compound & symmetry & functional & energy of formation [eV/atom] \\
\hline
HfSe$_3$ (hafnium triselenide) & Cmcm, #63 & r2SCAN+rVV10 & -1.2 \\
Ag8Sn3 & C2/m & DFT (r2SCAN) & 0.1 \\
CoGa2O4 & Fd-3m & DFT (r2SCAN) & -1.8 \\
BiTiS$_2$ & R-3m, #166 & DFT (r2SCAN) & -1.1 \\
TaMoPt2 & I4/mmm & DFT (r2SCAN) & -0.5 \\
BiSb2Se5 & Pnnm & r2SCAN+rVV10 & -0.3 \\
FeNi$_4$ & C2/m, #12 & PET-OMat-S (machine-learned potential) & 0.0 \\
Tm$_2$HfN$_3$ & Immm, #71 & DFT (r2SCAN) & -2.1 \\
Fe2Si3 & P-3m1 & DFT (r2SCAN) & -0.2 \\
TiNi$_2$Pt & P4/mmm, #123 & mBEEF & -0.7 \\
Ra$_2$CdPoO$_6$ & Fm-3m, #225 & DFT (r2SCAN) & -1.9 \\
TaVW$_4$Mo$_2$ & P-4m2, #115 & DFT (PBEsol) & -0.1 \\